When CaYS2 (P6_3/mmc, hexagonal) is calculated with r2SCAN meta-GGA, the visible transmittance T_vis at a film thickness of 10 nm is 83 %, the hyperbolic bandwidth is 0.00 eV and the mean imaginary dielectric constant ε₂ due to interband transitions at wavelengths of 800 to 2500 nm is 7.4.
When MgHf3Zr2N6 (C2/m) is calculated with r2SCAN meta-GGA, the visible transmittance T_vis at a film thickness of 10 nm is 58 %, the hyperbolic bandwidth is 0.00 eV and the mean imaginary dielectric constant ε₂ due to interband transitions at wavelengths of 800 to 2500 nm is 32.
We ran r²SCAN+U on CaNiO3 (I4/mcm) and found that its visible transmittance T_vis at a film thickness of 10 nm is 61 %, its hyperbolic bandwidth is 0.00 eV and its mean imaginary dielectric constant ε₂ due to interband transitions at wavelengths of 800 to 2500 nm is 16.